Computed values

rhombohedral ScSbTe3 [R3m] / PBE+D3(BJ) / unit-cell volume (hexagonal axes, Z = 3) 447.3 Å³
orthorhombic MoRu [Pmma] / DFT-LDA / volume of the conventional unit cell 56.25 Å³ / number of formula units Z 2
Pt2NiRu5 [I4/mmm] / DFT (PBEsol) / unit cell volume 214.8 Å³ / number of atoms in the cell 16
TlAgSe2 [P-31m] / DFT (PBEsol) / unit-cell volume 654.5 Å³ / number of formula units Z 6 / volume per atom 27.27 Å³
Cs2Sn2Br3I3 [Cmmm] / SevenNet-l3i5+D3(BJ) (machine-learned potential) / volume of the conventional unit cell 853.7 Å³ / number of formula units Z 2
monoclinic MnGa2Br8 [C2/m] / r2SCAN+U+rVV10 / volume of the conventional unit cell 676.1 Å³ / number of formula units Z 2
NpI3 [P63/m] / DFT (r2SCAN) (remark: not the ground state) / unit-cell volume 313.9 Å³ / number of atoms in the cell 8
Mn3PdC [Pm-3m] / hybrid DFT (HSE06) (remark: not the ground state) / unit cell volume (5 atoms) 69.58 Å³
rhombohedral Cs3Ag3As2 [R-3m] / r2SCAN+rVV10 / unit cell volume (hexagonal axes, Z = 3) 771.6 Å³ / volume per atom 32.15 Å³
orthorhombic MgTiB4 [Pmmm] / DFT (PBEsol) / unit cell volume (Z = 1) 53.00 Å³ / volume per atom 8.834 Å³
orthorhombic Cd2SnS3 [Immm] / DFT (r2SCAN) / unit cell volume (Z = 2) 260.2 Å³ / volume per atom 21.68 Å³
rhombohedral Cd5S3Te2 [R3m] / GAM / unit cell volume (hexagonal axes) 939.1 Å³ / number of formula units Z 3 / volume per atom 31.30 Å³
tetragonal Ti2Nb3 [I4/mmm] / DFT (r2SCAN) / conventional cell volume 177.7 Å³ / number of atoms in the cell 10
CsAg2Br3 [Cmcm] / DFT (PBEsol) / unit cell volume (24 atoms) 791.6 Å³ / volume per atom 32.98 Å³
Au2PbPSb [Amm2] / DFT (PBEsol) / volume of the unit cell (Z = 4) 507.8 Å³
tetragonal TaCuZn2 [P4/mmm] / DFT (r2SCAN) / unit cell volume 56.40 Å³ / number of formula units Z 1